1. Nb3VWC5 in R3m: GGA-PBEsol cell volume V (hexagonal axes) 312.6 Å³, number of formula units Z 3
2. Sc6Si2SbSe3 in C2/m, monoclinic: r²SCAN cell volume V 515.5 Å³, number of atoms in the cell 24
3. Au2AgPd in P-6m2, hexagonal: GGA-PBE cell volume V (4 atoms) 68.80 Å³, volume per atom 17.20 Å³
4. PtAl in R-3m: r²SCAN cell volume V (hexagonal axes, Z = 3) 88.72 Å³